DFT (r2SCAN) gives CoFeY in P-6m2 (remark: metallic, and in good metals electrons carry most of the heat) a bulk over shear modulus of 2.13, a longitudinal sound speed of 5.26 km/s, a transverse sound speed of 2.83 km/s, a mean sound speed of 3.16 km/s, a Debye temperature of 361 K and a minimum lattice thermal conductivity of 0.89 W/(m K).